r2SCAN run on Li2IrH2 [I4/mmm] finished: unit cell volume = 89.80 Å³, number of formula units Z = 2
LDA run on rhombohedral Au₂Cl₃ [R3̄c, No. 167] finished: unit-cell volume (hexagonal axes, Z = 6) = 642.0 Å³
PET-OMat-S (machine-learned potential) run on cubic Ba₂ZnSeO₆ [Fm3̄m, No. 225] finished: volume of the unit cell = 531.0 Å³, number of formula units Z = 4
r²SCAN+rVV10 run on orthorhombic Ca₂ZrS₄ [Cmmm, No. 65] finished: volume of the unit cell (14 atoms) = 345.2 Å³, volume per atom = 24.66 Å³
PET-MAD-S 1.6 (machine-learned potential) run on monoclinic TaVMoP₃ [Cm, No. 8] finished: unit cell volume (12 atoms) = 173.9 Å³, volume per atom = 14.49 Å³
HSE06 run on CaMg2Cu2 [I4/mmm] finished: cell volume (Z = 2) = 212.1 Å³
mBEEF run on hexagonal HfIrGe [P6̄m2, No. 187] finished: volume of the conventional unit cell = 47.61 Å³, number of formula units Z = 1
PBE run on monoclinic Pt₃CoGe₂Si₂ [Pm, No. 6] finished: volume of the unit cell (8 atoms) = 121.8 Å³
PET-OMat-S (machine-learned potential) run on tetragonal YBiV₂O₈ [I4̄m2, No. 119] finished: conventional cell volume (Z = 2) = 343.3 Å³
r²SCAN+rVV10 run on trigonal K₂Ca₇ [P3̄m1, No. 164] finished: unit cell volume (Z = 2) = 847.3 Å³
BEEF-vdW run on spinel FeCr₂O₄ finished: volume of the conventional unit cell = 603.1 Å³, number of atoms in the cell = 56, volume per atom = 10.77 Å³
r2SCAN run on Mg17Zn9NiO27 [R3m] finished: cell volume V (hexagonal axes, 162 atoms) = 1526 Å³, volume per atom = 9.420 Å³
r2SCAN run on hexagonal Mg₂IrGe [P6₃/mmc, No. 194] finished: unit cell volume = 138.1 Å³, number of formula units Z = 2, volume per atom = 17.26 Å³
PBEsol run on orthorhombic ScIn₂N₃ [Cmc2₁, No. 36] finished: unit cell volume = 366.0 Å³, number of formula units Z = 4
r²SCAN+rVV10 run on monoclinic TlMnTiTe₃ [P2₁/m, No. 11] finished: unit-cell volume = 336.6 Å³, number of atoms in the cell = 12
rev-vdW-DF2 run on monoclinic IrSeI [C2/m, No. 12] finished: cell volume V (12 atoms) = 300.8 Å³, volume per atom = 25.07 Å³
MS2 run on tetragonal ordered Sr₀.₈Ba₀.₂S [I4/mmm, No. 139] finished: conventional cell volume (20 atoms) = 573.1 Å³
PBEsol run on rhombohedral RbICl₂ [R3̄m, No. 166] finished: volume of the unit cell (hexagonal axes) = 390.1 Å³, number of atoms in the cell = 12, volume per atom = 32.51 Å³
r²SCAN+D3(BJ) run on orthorhombic Ta₆TeS₃ [Amm2, No. 38] finished: cell volume = 377.0 Å³, number of formula units Z = 2, volume per atom = 18.85 Å³
r2SCAN run on Ac2CuFeO6 [R-3] finished: cell volume (hexagonal axes) = 366.9 Å³, number of atoms in the cell = 30
r2SCAN run on orthorhombic La₂S₃ [Pnma, No. 62] finished: cell volume V = 505.5 Å³, number of formula units Z = 4
PBEsol run on Cs2AgAuCl5F [Fmm2] finished: unit cell volume = 1083 Å³, number of formula units Z = 4, volume per atom = 27.06 Å³
PBE run on triclinic HfWO₄ [P1̄, No. 2] finished: volume of the unit cell (12 atoms) = 134.6 Å³
r2SCAN run on cubic NbOsIrZn [F4̄3m, No. 216] finished: unit-cell volume = 237.4 Å³, number of atoms in the cell = 16, volume per atom = 14.84 Å³